Simulation summary

At the r2SCAN+D3(BJ) level, c-zirconium(IV) nitride shows a unit cell volume (28 atoms) of 306.9 Å³.
At the DFT (r2SCAN) level, BiI6In2Li (space group No. 146) shows a unit cell volume (hexagonal axes) of 1368 Å³ and a number of atoms in the cell of 30.
At the r2SCAN+D3(BJ) level, CaO (calcium oxide) shows a unit cell volume of 109.6 Å³ and a number of formula units Z of 4.
At the DFT (r2SCAN) level, UNi2 (space group P63/mmc) shows a unit cell volume (12 atoms) of 171.2 Å³.